crystal & symmetry & functional & field gradient Vzz (N) [×10²¹ V/m²] & field gradient's asymmetry (N) & quadrupole coupling size (N) [MHz] & highest NQR line (N) [MHz] \\
\hline
C14H15NO4 & P-1 & r2SCAN+rVV10 & -6.85 & 0.06 & 3.38 & 2.59 \\